DFT results

Within PBEsol, Ag₂Au₃Zn₃ in P4mm, no. 99 is found to have a volume of the unit cell of 125.2 Å³, a number of atoms in the cell of 8 and a volume per atom of 15.65 Å³.

PbGeSi₂O₈ in P3m1, no. 156 was studied in r2SCAN, where its volume of the unit cell equals 249.0 Å³ and its number of formula units Z equals 1.

Mg2ZnHgSe4 in Cm was studied in HSE06, where its volume of the unit cell (16 atoms) equals 419.6 Å³.

BeAgGaS₃ in P1̄, no. 2 was studied in LDA, where its volume of the unit cell (Z = 2) equals 226.0 Å³ and its volume per atom equals 18.83 Å³.

Ga₇AlTe₂Se₆ in P3m1, no. 156 was studied in PET-MAD-S 1.6+D3(BJ) (machine-learned potential), where its volume of the unit cell (16 atoms) equals 412.7 Å³.

HfCrCN in P3m1, no. 156 was studied in PBE, where its volume of the unit cell equals 41.28 Å³ and its number of formula units Z equals 1.

Ti₄ON₃ in Pm3̄m, no. 221 was studied in r2SCAN, where its volume of the unit cell (8 atoms) equals 76.08 Å³ and its volume per atom equals 9.510 Å³.

Mo₂ReAl₂Si₄ in C222, no. 21 was studied in PBEsol, where its volume of the unit cell (Z = 2) equals 243.9 Å³.

Within r2SCAN, PbSn₃Te₄ in Cmmm, no. 65 is found to have a volume of the unit cell (16 atoms) of 528.5 Å³.

RuRh in R3̄m, no. 166 was studied in SCAN, where its volume of the unit cell (hexagonal axes) equals 81.36 Å³ and its number of formula units Z equals 3.

L12 Pt₃In was studied in r2SCAN-L, where its volume of the unit cell (Z = 1) equals 66.36 Å³ and its volume per atom equals 16.59 Å³.

Within PET-OMat-S (machine-learned potential), CsCaInBr₆ in P312, no. 149 is found to have a volume of the unit cell of 382.8 Å³ and a number of formula units Z of 1.

ScNiAs in F4̄3m, no. 216 was studied in MACE-MPA-0 (machine-learned potential), where its volume of the unit cell (Z = 4) equals 197.1 Å³.

HfTaZr2Si4 in Pmmm was studied in PBEsol, where its volume of the unit cell (8 atoms) equals 135.1 Å³.

Within r2SCAN+U+rVV10, Tl₄CrBr₆ in P4/mnc, no. 128 is found to have a volume of the unit cell of 672.1 Å³ and a number of formula units Z of 2.

Al₃P₂As in Imm2, no. 44 was studied in GFN1-xTB (tight binding), where its volume of the unit cell equals 256.9 Å³ and its number of formula units Z equals 2.

Within r2SCAN, MnCo₂ in I4/mmm, no. 139 is found to have a volume of the unit cell (6 atoms) of 70.56 Å³ and a volume per atom of 11.76 Å³.

AgAl₅Te₈ in F4̄3m, no. 216 was studied in r2SCAN+rVV10, where its volume of the unit cell equals 1564 Å³ and its number of formula units Z equals 4.

CuGaGeTe₄ in I4̄, no. 82 was studied in r2SCAN, where its volume of the unit cell equals 414.8 Å³ and its number of atoms in the cell equals 14.

In₄N₃P in P4̄3m, no. 215 was studied in r2SCAN+D3(BJ), where its volume of the unit cell (8 atoms) equals 141.0 Å³.

HoVO₄ in P4/nbm, no. 125 was studied in r2SCAN, where its volume of the unit cell (12 atoms) equals 137.6 Å³.

Within PET-OMat-S+D3(BJ) (machine-learned potential), rhombohedral SbI3 in R-3 is found to have a volume of the unit cell (hexagonal axes) of 968.5 Å³, a number of formula units Z of 6 and a volume per atom of 40.36 Å³.

Within r2SCAN, VGaO3 in Cmcm (remark: not the ground state) is found to have a volume of the unit cell (Z = 4) of 201.9 Å³.

Rb₂TlSbO₄ in Imm2, no. 44 was studied in LDA, where its volume of the unit cell (16 atoms) equals 334.0 Å³.

Within r2SCAN, ZnCr2Te4 in Fd-3m is found to have a volume of the unit cell (Z = 8) of 1484 Å³.

LiBiF6 in R-3 was studied in PBEsol, where its volume of the unit cell (hexagonal axes) equals 327.3 Å³ and its number of atoms in the cell equals 24.

Within PET-OMAD-S (machine-learned potential), RbCl2 in I4/mmm is found to have a volume of the unit cell of 401.6 Å³ and a number of formula units Z of 4.

Sc₂TiAlC in P4/mmm, no. 123 was studied in MS1, where its volume of the unit cell (5 atoms) equals 85.81 Å³.

Within PET-OMAD-S (machine-learned potential), hexagonal Laves phase ScOs₂ is found to have a volume of the unit cell of 195.0 Å³, a number of atoms in the cell of 12 and a volume per atom of 16.25 Å³.

LaPtGeSi in Cmcm was studied in optB86b-vdW, where its volume of the unit cell equals 326.2 Å³ and its number of atoms in the cell equals 16.

Within r2SCAN+U+rVV10, (H3O)PbFe5(HSO4)6(SO4)6 in P1 is found to have a volume of the unit cell (76 atoms) of 905.2 Å³.

WMo₂ in Fmmm, no. 69 was studied in EAM (force field), where its volume of the unit cell (12 atoms) equals 189.1 Å³.